Computed values

1. L10 AuCu (No. 123): TPSS unit cell volume (2 atoms) 28.99 Å³, volume per atom 14.49 Å³
2. SbSeSi₂Te₂ (No. 6): r2SCAN+rVV10 unit cell volume (12 atoms) 323.6 Å³